First-principles data

Mo$_3$Ta$_3$N$_4$ (Amm2, No. 38); DFT (r2SCAN); unit cell volume: 231.4 Å³; number of atoms in the cell: 20
Hf$_2$P$_2$S (P$\bar{3}$m1, No. 164); DFT (PBE); cell volume V (Z = 1): 96.10 Å³
bismuth monotelluride (P4/mmm, No. 123); DFT (PBEsol); unit-cell volume: 64.77 Å³; number of atoms in the cell: 2; volume per atom: 32.39 Å³
Mo$_4$C$_3$ (Cmmm, No. 65); DFT (PBEsol); unit cell volume: 153.5 Å³; number of atoms in the cell: 14
W$_3$Nb$_4$ (Fmmm, No. 69); DFT (PBEsol) (remark: doubtful: it relaxed to a cell whose proportions differ from the given one's by over 8%); cell volume V: 463.9 Å³; number of atoms in the cell: 28
Ge$_4$Te$_4$SSe$_3$ (Cm, No. 8); rVV10; cell volume V (24 atoms): 665.7 Å³
Ni$_8$Nb (I4/mmm, No. 139); DFT (r2SCAN); unit cell volume (18 atoms): 201.1 Å³; volume per atom: 11.17 Å³
Rh$_8$CoSr$_7$Te$_8$O$_{48}$ (P1, No. 1); DFT (r2SCAN); unit cell volume: 1003 Å³; number of formula units Z: 1; volume per atom: 13.93 Å³
CuPdPt$_2$Mg$_4$ (R$\bar{3}$m, No. 166); HISS; unit cell volume (hexagonal axes): 374.6 Å³; number of atoms in the cell: 24
MnZrGe (P$\bar{6}$2m, No. 189); DFT (r2SCAN); volume of the conventional unit cell (9 atoms): 154.5 Å³
CaCu$_2$GeTe$_4$ (I$\bar{4}$2m, No. 121); DFT (r2SCAN); cell volume: 485.7 Å³; number of formula units Z: 2
M-type holmium tantalate; DFT (r2SCAN); unit-cell volume: 289.9 Å³; number of atoms in the cell: 24